BaMo2O2(P2O7)2 (P21/c), (10-2) surface, ending in O (out of 3 O) over 2 O (out of 3 O) and P by r²SCAN+U → local moment on the molybdenum atoms nearest the surface 0.41 μ_B